Calculated properties

| Compound | Symmetry | Case | Functional | Result |
|---|---|---|---|---|
| BaYGa<sub>2</sub> | P4/mmm | - | r²SCAN | n(Ba 5p) per atom summed over filled states 5.9; DOS-weighted average of E − E<sub>F</sub> over occupied Ba 5p states -14.14 eV; n(Y 4d) per atom summed over filled states 2.1; DOS-weighted average of E − E<sub>F</sub> over occupied Y 4d states -2.21 eV; n(Ga 4s) per atom summed over filled states 1.4; DOS-weighted average of E − E<sub>F</sub> over occupied Ga 4s states -5.93 eV |
| MgRh<sub>5</sub> | P-62m | +1% biaxial strain in the (0001) plane | r²SCAN | strain component in the direction normal to (0001) -0.699 % |
| VGaSn | Pnma | - | r²SCAN | N(E<sub>F</sub>) with SOC 0.38 per eV per atom |
| Y2AgGe | P21/m | - | r²SCAN | formation enthalpy -0.66 eV per atom |
| SrYIn<sub>2</sub> | P4/mmm | - | r²SCAN | formation enthalpy -0.52 eV per atom |
| LaPtPdIn (11-20) | R3m | 6.9 Å film | r2SCAN+SOC | surface energy 1.11 J m⁻² |
| LaAgAl<sub>4</sub>Ge<sub>2</sub> | R-3m | - | r²SCAN | n(Al 3p) per atom summed over filled states 2.0; DOS-weighted average of E − E<sub>F</sub> over occupied Al 3p states -4.13 eV; n(Ge 4s) per atom summed over filled states 1.3; DOS-weighted average of E − E<sub>F</sub> over occupied Ge 4s states -9.19 eV; n(Ge 4p) per atom summed over filled states 3.1; DOS-weighted average of E − E<sub>F</sub> over occupied Ge 4p states -3.23 eV |
| V<sub>4</sub>W<sub>3</sub>Al | Im-3m | - | r²SCAN | bulk modulus B<sub>0</sub> 236 GPa |
| CrWMn<sub>2</sub>O<sub>8</sub> | Amm2 | 1 + 1 superlattice | r²SCAN | average distance d<sub>avg</sub> from W to the 4 nearest atoms 1.780 Å |
| SrNiSiN | P4/nmm | - | r²SCAN | magnitude of C<sub>Q</sub>(N) 0.307 MHz; highest nuclear quadrupole resonance frequency of nitrogen 0.230 MHz |
| YbCrSb<sub>3</sub> | Pbcm | - | r²SCAN | principal EFG component V<sub>zz</sub> at the Cr site -0.59 ×10²¹ V/m²; EFG asymmetry (Cr) 0.67; magnitude of C<sub>Q</sub>(Cr) 2.15 MHz; highest nuclear quadrupole resonance frequency of chromium 1.15 MHz |
| LaMoO<sub>4</sub> (010) | C2/c | outermost layer 2 O, subsurface La | r2SCAN+U | perpendicular relaxation of the outermost oxygen atoms away from the slab's central plane -0.06 Å |